Calculated properties

Ga2 S1 Se1 in R3m by r2SCAN+D3(BJ) -> unit cell volume (hexagonal axes) 275.2 Å³, number of formula units Z 3, volume per atom 22.93 Å³
Al1 As2 In2 Sb1 in P3m1 by PBE -> unit cell volume (Z = 1) 178.1 Å³
Ca2Ga2Se5 in P-3m1 by optPBE-vdW -> unit-cell volume (9 atoms) 245.1 Å³
C1 Cr1 V1 in P2_12_12 by r²SCAN -> cell volume (Z = 4) 122.9 Å³
Al1 Cu1 I4 in I-4 by r2SCAN+D3(BJ) -> volume of the conventional unit cell 431.8 Å³, number of formula units Z 2
Ba1 Pt3 Sr2 in P-62m by r2SCAN+rVV10 -> unit cell volume (12 atoms) 335.9 Å³
Al3 N1 P2 in P6_3mc by BLYP -> unit cell volume (12 atoms) 217.3 Å³
Co3 Mn5 O16 in Cm by r2SCAN+U -> conventional cell volume 469.9 Å³, number of formula units Z 2
RhPdIn2 in Fm-3m by rVV10 -> unit cell volume 285.7 Å³, number of formula units Z 4
C8H4ClF3N4 in P2_12_12_1 by r2SCAN+rVV10 -> conventional cell volume 896.0 Å³, number of atoms in the cell 80
C1 Mn2 Si2 Y1 in P4/mmm by r²SCAN -> volume of the conventional unit cell 82.56 Å³, number of formula units Z 1
tungsten sulfide selenide (WSeS) in Pnma by r²SCAN -> unit cell volume 247.3 Å³, number of atoms in the cell 12, volume per atom 20.61 Å³
As1 I1 Se1 in P2_1/c by MS2 -> unit cell volume 382.6 Å³, number of formula units Z 4
C1 Nb1 Si1 W1 in R3m by r²SCAN -> unit cell volume (hexagonal axes, Z = 3) 163.7 Å³, volume per atom 13.64 Å³
NaMnO2 in I41/amd by r2SCAN+U -> unit cell volume 340.2 Å³, number of formula units Z 8
potassium methanoate (KHCO2) in Cmcm by r²SCAN -> unit cell volume 273.8 Å³, number of atoms in the cell 20, volume per atom 13.69 Å³
Al2 Ba2 O9 Sn1 Sr1 in P-3m1 by r²SCAN -> unit-cell volume (15 atoms) 185.8 Å³, volume per atom 12.39 Å³
Mo in Im-3m by AM05 -> conventional cell volume 30.74 Å³, number of atoms in the cell 2
Cu1 Ge4 in P3_121 by r2SCAN+rVV10 -> unit cell volume 265.8 Å³, number of formula units Z 3
orthorhombic calcium zirconium trioxide by PBE -> unit cell volume (20 atoms) 262.8 Å³
calcium aluminum silicon nitride (CaAlSiN3) in Cc by PBEsol -> cell volume V 280.3 Å³, number of formula units Z 4
HfIr2 in Cmmm by LDA -> conventional cell volume (12 atoms) 185.7 Å³
Ga1 Hf2 Si1 Ta2 in C2 by PBEsol -> cell volume V 206.8 Å³, number of formula units Z 2, volume per atom 17.23 Å³
fcc zinc metal by HSE06 -> volume of the conventional unit cell 60.65 Å³, number of atoms in the cell 4
Bi2 Ca4 N1 P1 in Amm2 by r²SCAN -> cell volume (16 atoms) 424.3 Å³
Al1 Co4 Ni5 in Cmmm by r²SCAN -> cell volume 215.8 Å³, number of formula units Z 2
Li1 Na1 Nb1 O6 Ta1 in C2 by MACE-MPA-0 (machine-learned potential) -> unit-cell volume 270.9 Å³, number of atoms in the cell 20
Ba1 O4 V1 Zn1 in I4mm by LDA -> unit cell volume 188.2 Å³, number of atoms in the cell 14
Tl3Ce2PuS6 in C2/m by r2SCAN+rVV10 -> unit cell volume 665.3 Å³, number of atoms in the cell 24, volume per atom 27.72 Å³
GeSb2S2Te2 in Cm by PET-OMat-S (machine-learned potential) -> volume of the unit cell (28 atoms) 865.9 Å³, volume per atom 30.93 Å³
Co1 O1 Pt1 Se1 in R3m by PW91 -> cell volume (hexagonal axes, 12 atoms) 171.8 Å³, volume per atom 14.32 Å³
Ge3 Ni3 Si1 in Cm by r²SCAN -> unit cell volume 194.6 Å³, number of formula units Z 2